* CrRuTe [Cmcm, orthorhombic], 4 GPa: LDA electronic density of states near the Fermi level (within about 0.2 eV) 1.041 states/eV per atom
* La₂PdGa₄Al₃ [P-4m2, tetragonal]: r²SCAN absorptive part of the interband relative permittivity at 3 eV 14, absorptive part of the interband relative permittivity at 5 eV 8.1
* Cs₃K₂AgSb₂ [R-3m, rhombohedral], (0001) biaxial strain, ε = -3%: TPSSh theoretical band-gap energy 1.74 eV
* SnSb₂Te₄ [R-3m, rhombohedral], -0.5% strain applied along the [1-100] axis: r2SCAN+rVV10 lowest optical phonon frequency at Γ (imaginary shown as negative) 33.22 1/cm
* Y3PtGa3 [C2/m]: r²SCAN gallium 4p occupation number per atom 2.4, centre of gravity of the occupied Ga 4p states with respect to the Fermi energy -2.10 eV
* NiAuF [Pmn2₁, orthorhombic]: r²SCAN stiffness matrix element C11 140 GPa, stiffness matrix element C12 40.8 GPa, stiffness matrix element C13 52.3 GPa, stiffness matrix element C22 124 GPa, stiffness matrix element C23 47.4 GPa, stiffness matrix element C33 76.4 GPa
* F-43m AlP(110) on Fm-3m GeTe(100): r2SCAN+rVV10 interface separation energy 0.62 J m⁻², shortest interatomic distance across the interface 2.42 angstrom, interface dipole 0.00 eV
* TeO3 [R-3c], self-trapped hole: r²SCAN polaron self-trapping energy 0.48 eV, height of the level above the top of the valence band 1.44 eV, strain energy of the distorted lattice 0.96 eV, hopping barrier 0.16 eV